Simulation summary

Within SG4, a (0001) thin film of Cu<sub>2</sub>Sn<sub>3</sub> (thickness: approx. 8 Å) is found to have a density of states within about 0.2 eV of the Fermi level of 0.623 states/eV per atom.

Within r2SCAN meta-GGA, In<sub>4</sub>As<sub>3</sub> (space group R-3m) (at a pressure of 4 GPa) is found to have a density of states within about 0.2 eV of the Fermi level of 0.399 states/eV per atom.

LaPdGe (space group I41md) was studied in optB86b-vdW, where its density of states within about 0.2 eV of the Fermi level equals 0.619 states/eV per atom.

Within SCAN+rVV10, ordered V<sub>2</sub>CSn<sub>0.5</sub>Ge<sub>0.5</sub> (space group P-6m2) (remark: doubtful: the average over energy may be far from the value at the Fermi level itself, and can even change the other way) is found to have a density of states within about 0.2 eV of the Fermi level of 0.668 states/eV per atom.

Within vdW-DF-C09, CaMgYWO<sub>6</sub> (space group Cm) is found to have a density of states within about 0.2 eV of the Fermi level of 0.500 states/eV per atom.

CoCu (space group Pm-3m) was studied in GGA-PBEsol, where its density of states within about 0.2 eV of the Fermi level equals 0.855 states/eV per atom, its mean Fermi velocity equals 3.151 10⁵ m/s, its spin polarisation near the Fermi level equals -72.14 %, its largest spin moment on one atom equals 1.407 μB and its energy relative to the Amm2 structure equals 157.1 meV/atom.

PtNi2Te3Se3 (space group R3) was studied in r2SCAN+rVV10, where its density of states within about 0.2 eV of the Fermi level equals 0.416 states/eV per atom.

GaAl4N3As2 (space group R3m) was studied in DFT-LDA, where its density of states within about 0.2 eV of the Fermi level equals 0.241 states/eV per atom.

Ca2ZrS2Se2 (space group I4/mmm) was studied in GGA-PBEsol, where its density of states within about 0.2 eV of the Fermi level equals 0.113 states/eV per atom.

Within GGA-PBEsol, MnAl (space group P4/mmm) is found to have a density of states within about 0.2 eV of the Fermi level of 0.543 states/eV per atom, a mean Fermi velocity of 4.643 10⁵ m/s, a spin polarisation near the Fermi level of -39.79 % and a largest spin moment on one atom of 2.261 μB. When MnAl (τ, P4/mmm) is measured, the ordered moment is 1.94 μB (for Mn).

Within GGA-PBEsol, Hf<sub>2</sub>V<sub>3</sub>Mo<sub>2</sub> (space group R-3m) is found to have a density of states within about 0.2 eV of the Fermi level of 1.392 states/eV per atom, a shear modulus (Hill average) of 41.88 GPa, a Young's modulus (Hill average) of 116.5 GPa, an elastic constant C11 of 243.4 GPa, an elastic constant C12 of 148.1 GPa and an elastic constant C13 of 158.7 GPa.

Within GGA-PBEsol, the (100) surface of MgAg3ZnGa (space group P21/m) (14.8 Å film) (remark: doubtful) is found to have a density of states within about 0.2 eV of the Fermi level of 0.364 states/eV per atom.

Within r2SCAN+D3(BJ), A15 V3Pd (space group Pm-3n) (+3.38% shear strain between [001] and [110]) is found to have a density of states within about 0.2 eV of the Fermi level of 1.480 states/eV per atom, an energy relative to the unstrained cell of 3.354 meV/atom and a shear stress of 2.435 GPa.

HNiS<sub>2</sub> (space group Pmn2<sub>1</sub>) (cell parameters taken from HRhS<sub>2</sub>) was studied in rev-vdW-DF2, where its density of states within about 0.2 eV of the Fermi level equals 0.390 states/eV per atom.

Within PBEsol+SOC, W<sub>3</sub>In (space group Pm-3n) is found to have a density of states within about 0.2 eV of the Fermi level of 0.464 states/eV per atom.

Within DFT-LDA, PtRu<sub>3</sub> (space group Pm-3m) is found to have a density of states within about 0.2 eV of the Fermi level of 0.965 states/eV per atom and a mean Fermi velocity of 6.309 10⁵ m/s.

ZnScS<sub>2</sub> (space group R-3m) was studied in GGA-PBEsol, where its density of states within about 0.2 eV of the Fermi level equals 0.553 states/eV per atom, its mean Fermi velocity equals 3.154 10⁵ m/s, its shear modulus (Hill average) equals 47.36 GPa, its Young's modulus (Hill average) equals 119.5 GPa, its elastic constant C11 equals 153.2 GPa and its elastic constant C12 equals 51.86 GPa.

ordered PbGe<sub>0.5</sub>Sn<sub>0.5</sub> (space group P3m1) (-0.8% (0001) biaxial strain) was studied in HSE06 hybrid DFT, where its density of states within about 0.2 eV of the Fermi level equals 0.111 states/eV per atom, its energy relative to the unstrained cell equals 1.232 meV/atom and its mean in-plane stress, positive in tension equals -0.705 GPa.

Ti<sub>2</sub>InN (space group P6<sub>3</sub>/mmc) was studied in optB88-vdW, where its density of states within about 0.2 eV of the Fermi level equals 0.569 states/eV per atom.

Within AM05, NbMoSi<sub>4</sub> (space group C2/m) (at a pressure of 3 GPa) is found to have a density of states within about 0.2 eV of the Fermi level of 0.280 states/eV per atom.

AlNi (space group C2/m) (-3% (001) biaxial strain) was studied in r2SCAN meta-GGA, where its density of states within about 0.2 eV of the Fermi level equals 0.353 states/eV per atom, its energy relative to the unstrained cell equals 23.64 meV/atom and its mean in-plane stress, positive in tension equals -10.05 GPa.

Within LDA+SOC, ordered Ga<sub>0.5</sub>Al<sub>0.5</sub>As (space group R-3m) is found to have a density of states within about 0.2 eV of the Fermi level of 0.484 states/eV per atom and a mean Fermi velocity of 7.415 10⁵ m/s.

Within revTPSS, Sc<sub>2</sub>C (space group P-3m1) is found to have a density of states within about 0.2 eV of the Fermi level of 0.851 states/eV per atom and a mean Fermi velocity of 2.123 10⁵ m/s.

Within BLYP, the (110) surface of ScPdCuSn (space group F-43m) (4.5 Å film) is found to have a density of states within about 0.2 eV of the Fermi level of 0.662 states/eV per atom.